Simulation summary

We ran r2SCAN on monoclinic ScPd4Sn (space group C2/m) and found that its stiffness coefficient c11 is 227 GPa, its stiffness coefficient c12 is 141 GPa, its stiffness coefficient c13 is 83.9 GPa, its stiffness coefficient c22 is 181 GPa, its stiffness coefficient c23 is 125 GPa and its stiffness coefficient c33 is 229 GPa.
When KCrOsO6 (space group P312) is calculated with r2SCAN, the stiffness coefficient c11 is 170 GPa, the stiffness coefficient c12 is 90.0 GPa, the stiffness coefficient c13 is 22.4 GPa, the stiffness coefficient c33 is 44.0 GPa, the stiffness coefficient c44 is 15.3 GPa and the stiffness coefficient c15 is -7.1 GPa.
When trigonal Fe4Rh2Pd3 (space group P-3m1) is calculated with r2SCAN, the stiffness coefficient c11 is 298 GPa, the stiffness coefficient c12 is 165 GPa, the stiffness coefficient c13 is 113 GPa, the stiffness coefficient c33 is 331 GPa, the stiffness coefficient c44 is 35.9 GPa and the stiffness coefficient c14 is -44.9 GPa.
When tetragonal VWMo2 (space group P4/mmm) is calculated with r2SCAN, the stiffness coefficient c11 is 479 GPa, the stiffness coefficient c12 is 157 GPa, the stiffness coefficient c13 is 162 GPa, the stiffness coefficient c33 is 479 GPa, the stiffness coefficient c44 is 89.6 GPa and the stiffness coefficient c66 is 95.0 GPa.
We ran r2SCAN on rhombohedral CrVS3 (space group R-3) and found that its stiffness coefficient c15 is -0.1 GPa.
When monoclinic CuTe2I (space group P2_1/c) is calculated with r2SCAN+rVV10, the stiffness coefficient c44 is 11.6 GPa, the stiffness coefficient c55 is 9.0 GPa, the stiffness coefficient c66 is 25.6 GPa, the stiffness coefficient c15 is -0.5 GPa, the stiffness coefficient c25 is 1.1 GPa and the stiffness coefficient c35 is -0.4 GPa.
We ran r2SCAN on tetragonal MoPd6Ag (space group P4/mmm) and found that its stiffness coefficient c11 is 246 GPa, its stiffness coefficient c12 is 164 GPa, its stiffness coefficient c13 is 152 GPa, its stiffness coefficient c33 is 237 GPa, its stiffness coefficient c44 is 93.0 GPa and its stiffness coefficient c66 is 99.5 GPa.
We ran r2SCAN+U on monoclinic Cr2Ge2O7 (space group C2/m) and found that its stiffness coefficient c11 is 261 GPa, its stiffness coefficient c12 is 147 GPa, its stiffness coefficient c13 is 148 GPa, its stiffness coefficient c22 is 225 GPa, its stiffness coefficient c23 is 126 GPa and its stiffness coefficient c33 is 258 GPa.
When PbV2(P2O7)2 (space group P-1) is calculated with r2SCAN+U, the stiffness coefficient c11 is 151 GPa, the stiffness coefficient c12 is 54.7 GPa, the stiffness coefficient c13 is 50.5 GPa, the stiffness coefficient c22 is 188 GPa, the stiffness coefficient c23 is 57.6 GPa and the stiffness coefficient c33 is 121 GPa.
When monoclinic Pd5ZnAl6 (space group P2/m) is calculated with r2SCAN, the stiffness coefficient c11 is 256 GPa, the stiffness coefficient c12 is 146 GPa, the stiffness coefficient c13 is 71.9 GPa, the stiffness coefficient c22 is 184 GPa, the stiffness coefficient c23 is 145 GPa and the stiffness coefficient c33 is 251 GPa.
When tetragonal CaLa5S8 (space group I-4) is calculated with r2SCAN, the stiffness coefficient c11 is 128 GPa, the stiffness coefficient c12 is 35.3 GPa, the stiffness coefficient c13 is 47.9 GPa, the stiffness coefficient c33 is 128 GPa, the stiffness coefficient c44 is 30.8 GPa and the stiffness coefficient c66 is 26.1 GPa.
We ran r2SCAN+rVV10 and r2SCAN on monoclinic ordered Hg0.5Cd0.5Te (space group Cm) and found that its stiffness coefficient c46 is -0.4 GPa.
We ran r2SCAN+U on sarcopside-type Co3(PO4)2 (space group P2_1/c) and found that its stiffness coefficient c46 is -13.4 GPa.
We ran r2SCAN on trigonal SrIrSbO6 (space group P-31c) and found that its stiffness coefficient c11 is 223 GPa, its stiffness coefficient c12 is 120 GPa, its stiffness coefficient c13 is 58.4 GPa, its stiffness coefficient c33 is 102 GPa, its stiffness coefficient c44 is 40.0 GPa and its stiffness coefficient c15 is 15.1 GPa.
When triclinic C6H8Li2O4 (space group P-1) is calculated with r2SCAN+rVV10, the stiffness coefficient c11 is 32.8 GPa, the stiffness coefficient c12 is 17.4 GPa, the stiffness coefficient c13 is 4.3 GPa, the stiffness coefficient c22 is 45.6 GPa, the stiffness coefficient c23 is 6.2 GPa and the stiffness coefficient c33 is 24.1 GPa.
We ran r2SCAN on trigonal BaZnO2 (space group P3_121) and found that its stiffness coefficient c11 is 139 GPa, its stiffness coefficient c12 is 74.6 GPa, its stiffness coefficient c13 is 69.3 GPa, its stiffness coefficient c33 is 135 GPa, its stiffness coefficient c44 is 42.4 GPa and its stiffness coefficient c14 is -0.7 GPa.
We ran r2SCAN+rVV10 and r2SCAN on CuIn5Se8 (space group P-42m) and found that its stiffness coefficient c11 is 50.6 GPa, its stiffness coefficient c12 is 32.2 GPa, its stiffness coefficient c13 is 28.7 GPa, its stiffness coefficient c33 is 51.0 GPa, its stiffness coefficient c44 is 25.1 GPa and its stiffness coefficient c66 is 30.1 GPa.
We ran r2SCAN on Cu6Hg3Sb4S12 (space group R3) and found that its stiffness coefficient c15 is -5.6 GPa.
When RuRh3Pt4 (space group C2/m) is calculated with r2SCAN, the stiffness coefficient c44 is 109 GPa, the stiffness coefficient c55 is 118 GPa, the stiffness coefficient c66 is 127 GPa, the stiffness coefficient c15 is 4.1 GPa, the stiffness coefficient c25 is -29.9 GPa and the stiffness coefficient c35 is 25.6 GPa.
When triclinic Cr7TiO12 (space group P1) is calculated with r2SCAN+U, the stiffness coefficient c11 is 365 GPa, the stiffness coefficient c12 is 185 GPa, the stiffness coefficient c13 is 145 GPa, the stiffness coefficient c22 is 367 GPa, the stiffness coefficient c23 is 125 GPa and the stiffness coefficient c33 is 410 GPa.
When monoclinic CoRh2Te4 (space group C2/m) is calculated with r2SCAN, the stiffness coefficient c11 is 108 GPa, the stiffness coefficient c12 is 31.5 GPa, the stiffness coefficient c13 is 40.8 GPa, the stiffness coefficient c22 is 152 GPa, the stiffness coefficient c23 is 62.9 GPa and the stiffness coefficient c33 is 108 GPa.
When tetragonal SrTeO4 (space group I4_1/a) is calculated with r2SCAN, the stiffness coefficient c16 is -16.0 GPa.
We ran r2SCAN on monoclinic Y3Ru2Ge4 (space group C2/m) and found that its stiffness coefficient c44 is 41.3 GPa, its stiffness coefficient c55 is 63.7 GPa, its stiffness coefficient c66 is 74.7 GPa, its stiffness coefficient c15 is 10.6 GPa, its stiffness coefficient c25 is -6.9 GPa and its stiffness coefficient c35 is -25.7 GPa.
When orthorhombic AgZn2Al3 (space group Cmc2_1) is calculated with r2SCAN, the stiffness coefficient c44 is 29.8 GPa, the stiffness coefficient c55 is 42.8 GPa and the stiffness coefficient c66 is 55.1 GPa.